Calculated properties

Sc5Sb4Se (I4/m, no. 87) was studied in HISS, where its volume of the unit cell equals 484.4 Å³ and its number of atoms in the cell equals 20.
Within MACE-MPA-0 (machine-learned potential), VW5Sn2 (P-4m2, no. 115) is found to have a volume of the unit cell (8 atoms) of 131.6 Å³.
Within rev-vdW-DF2, MoCl6 (P-31m, no. 162) is found to have a volume of the unit cell of 169.9 Å³, a number of formula units Z of 1 and a volume per atom of 24.28 Å³.
Within r²SCAN+rVV10, K2LiInAs2 (Cmce, no. 64) is found to have a volume of the unit cell of 1266 Å³ and a number of atoms in the cell of 48.
Within PBE+D3, rhombohedral B4C is found to have a volume of the unit cell (hexagonal axes, Z = 9) of 327.6 Å³ and a volume per atom of 7.280 Å³.
Within r²SCAN+rVV10, HgAlSiSb3 (Pm, no. 6) is found to have a volume of the unit cell of 2003 Å³, a number of atoms in the cell of 72 and a volume per atom of 27.82 Å³.
CsVAs2 (Fd-3m, no. 227) was studied in DFT (r2SCAN), where its volume of the unit cell (32 atoms) equals 1155 Å³.
Within MACE-MPA-0 (machine-learned potential), Ag2PbSiTe4 (I-42m, no. 121) is found to have a volume of the unit cell of 556.1 Å³ and a number of atoms in the cell of 16.
Within DFT-LDA, MgGeZn2S2O2 (Pmm2, no. 25) is found to have a volume of the unit cell (Z = 1) of 141.6 Å³ and a volume per atom of 17.70 Å³.
Nb2IrAl3 (P63/mmc, no. 194) was studied in DFT (r2SCAN), where its volume of the unit cell equals 185.4 Å³ and its number of formula units Z equals 2.
ScMgAgGa (F-43m) was studied in DFT (r2SCAN), where its volume of the unit cell (16 atoms) equals 295.5 Å³.
Within SevenNet-l3i5 (machine-learned potential), MnCoB2 (Pmn21, no. 31) is found to have a volume of the unit cell (8 atoms) of 64.39 Å³ and a volume per atom of 8.049 Å³.